Calculated properties

| crystal | space group | functional | result |
|---|---|---|---|
| monoclinic sodium nickel osmium oxide (Na2NiOsO6) | P2_1/c, #14 | r2SCAN+U | cell volume (20 atoms) 216.0 Å³ |
| TiIrCuIn | F-43m | LDA | conventional cell volume 237.0 Å³; number of formula units Z 4; volume per atom 14.81 Å³ |
| Cs3RbS2 | P-4m2 | B3PW91 | unit-cell volume 268.3 Å³; number of formula units Z 1 |
| orthorhombic intermetallic Mg4YSc3Ir2 | Amm2, #38 | vdW-DF-cx | unit-cell volume 424.3 Å³; number of formula units Z 2 |